Computed values

Crystal & Symmetry & Theory & Remark & Enthalpy of formation [eV atom⁻¹] & measured \\
\hline
epsilon-indium monoselenide & - & HSE06+D3(BJ) & doubtful: it includes the strain energy of another functional's geometry & -0.6 & InSe (phase not stated): formation enthalpy = -118 kJ/mol, or -0.6115 eV/atom (powder, 298.15 K, uncertainty 13 kJ/mol, auxiliary data not documented, oxygen combustion calorimetry) \\
Al2SeSCl2 & Cm, monoclinic & r²SCAN+rVV10 & - & -1.4 & - \\
YPdF7 & P2_1/c, monoclinic & r2SCAN & - & -2.8 & - \\
Ca3HgO4 & R-3, rhombohedral & r2SCAN & - & -2.5 & - \\